DFT results

Zr3O (R-3c), interstitial oxygen diffusion, path: the easiest that leads in all three directions | r2SCAN on a learned potential's paths | Em (3D) 2.13 eV
SrRu2O6 (P-31m), V_{O} migration, ion charge: -2, path: the easiest that leads in all three directions | r2SCAN on a learned potential's paths | Em (3D) 2.33 eV